Hf3NbC2N2 (Cmmm, orthorhombic) was studied in DFT-LDA, where its cell volume equals 181.8 Å³, its number of formula units Z equals 2 and its volume per atom equals 11.36 Å³.
stannic oxide (Ibam, orthorhombic) was studied in DFT (PBEsol), where its cell volume equals 614.5 Å³ and its number of atoms in the cell equals 36.
LiOCN (R3m) was studied in r2SCAN meta-GGA, where its cell volume (hexagonal axes, 12 atoms) equals 129.1 Å³.
Zr3Ru4Al (Pmmm, orthorhombic) was studied in r2SCAN meta-GGA, where its cell volume (Z = 1) equals 130.8 Å³ and its volume per atom equals 16.35 Å³.
ZnCu2Al3 (P4/mmm) was studied in OFR2, where its cell volume equals 83.09 Å³ and its number of formula units Z equals 1.
Within r2SCAN meta-GGA, Sr6Mg7H26 (C2/m, monoclinic) is found to have a cell volume of 922.0 Å³ and a number of formula units Z of 2.
NbV3O10 (P1, triclinic) was studied in r2SCAN meta-GGA, where its cell volume (14 atoms) equals 150.4 Å³.
C2H6O2Se (P-1, triclinic) was studied in r2SCAN+D4, where its cell volume equals 214.1 Å³ and its number of atoms in the cell equals 22.
TiMo2Cu (F-43m, cubic) was studied in EAM (force field), where its cell volume (Z = 4) equals 249.3 Å³.
Ba7AgAl17Se32 (P1, triclinic) was studied in r2SCAN meta-GGA, where its cell volume (57 atoms) equals 1656 Å³ and its volume per atom equals 29.06 Å³.
Within DFT-LDA, cubic Laves phase HfCo2 is found to have a cell volume (Z = 8) of 300.7 Å³.
Within r2SCAN meta-GGA, Li4ZnTeO6 (C2, monoclinic) is found to have a cell volume (24 atoms) of 222.7 Å³.
Within r2SCAN meta-GGA, Ce3Ga5O12 (Ia-3d, cubic) is found to have a cell volume (Z = 8) of 1995 Å³.
Mg2FeRuO6 (R3, rhombohedral) was studied in r2SCAN+U, where its cell volume (hexagonal axes, Z = 3) equals 308.7 Å³.
Within r2SCAN meta-GGA, Mg2GeO4 (Fd-3m) is found to have a cell volume of 559.8 Å³, a number of atoms in the cell of 56 and a volume per atom of 9.997 Å³.
Within r2SCAN+rVV10, TlSBr7 (R3m) is found to have a cell volume (hexagonal axes, 27 atoms) of 1340 Å³ and a volume per atom of 49.62 Å³.
Within PET-MAD-S 1.6 (machine-learned potential), Sc5Bi4Te (Immm) is found to have a cell volume of 540.2 Å³ and a number of atoms in the cell of 20.
Within HSE06 hybrid DFT, CoZn3 (I4/mmm, tetragonal) (remark: doubtful: a missing or small moment may come from starting with too little spin, or none) is found to have a cell volume (8 atoms) of 101.9 Å³.
Ta2V3Mn (R-3m) was studied in r2SCAN meta-GGA, where its cell volume (hexagonal axes, Z = 3) equals 259.5 Å³.
Within r2SCAN meta-GGA, LaHfNi4Al2 (P-6m2, hexagonal) is found to have a cell volume of 129.4 Å³, a number of formula units Z of 1 and a volume per atom of 16.18 Å³.
Within r2SCAN meta-GGA, PdPtP4 (P21/c, monoclinic) is found to have a cell volume of 188.4 Å³ and a number of atoms in the cell of 12.
La2GdB10O19 (C2, monoclinic) was studied in r2SCAN meta-GGA, where its cell volume equals 658.6 Å³ and its number of formula units Z equals 2.
Within r2SCAN+rVV10, CsAgScCl5 (C2/c, monoclinic) is found to have a cell volume (32 atoms) of 917.8 Å³.
CdZn3STe3 (Amm2, orthorhombic) was studied in HSE06 hybrid DFT, where its cell volume equals 448.2 Å³ and its number of formula units Z equals 2.
Pd2Rh2Ni (Cm, monoclinic) was studied in r2SCAN meta-GGA, where its cell volume (10 atoms) equals 139.0 Å³.
Within r2SCAN+rVV10, MnIrSn (F-43m, cubic) is found to have a cell volume of 230.6 Å³, a number of atoms in the cell of 12 and a volume per atom of 19.22 Å³.
Within DFT (PBEsol), Ti6Fe5Al (Immm, orthorhombic) is found to have a cell volume (24 atoms) of 309.1 Å³.
Within r2SCAN+rVV10, caesium perchlorate (P21/m, monoclinic) is found to have a cell volume (12 atoms) of 221.0 Å³ and a volume per atom of 18.42 Å³.
W2CAl (R-3m, rhombohedral) was studied in r2SCAN meta-GGA, where its cell volume (hexagonal axes, 12 atoms) equals 158.0 Å³.
AlCdInO4 (R3m) was studied in MACE-MPA-0+D3(BJ) (machine-learned potential), where its cell volume (hexagonal axes) equals 261.1 Å³ and its number of atoms in the cell equals 21.
Within r2SCAN meta-GGA, Ta2MnAl3 (R-3m) is found to have a cell volume (hexagonal axes) of 274.0 Å³ and a number of formula units Z of 3.
Within GFN1-xTB (tight binding), zinc-blende aluminium phosphide (F-43m, cubic) is found to have a cell volume of 172.0 Å³ and a number of formula units Z of 4.